DFT results

r2SCAN run on ZrTiO4 (space group R-3m) finished: unit cell volume (hexagonal axes, 18 atoms) = 182.3 Å³, volume per atom = 10.13 Å³
HSE06 run on orthorhombic AlAuO2 (space group Pna21, #33) finished: conventional cell volume (16 atoms) = 222.7 Å³, volume per atom = 13.92 Å³
r2SCAN+SOC run on rhombohedral Li2PdBa (space group R-3m, #166) finished: unit-cell volume (hexagonal axes, 12 atoms) = 304.8 Å³
MACE-MPA-0 (machine-learned potential) run on CaMg5ZnCu (space group C2) finished: volume of the unit cell = 362.2 Å³, number of formula units Z = 2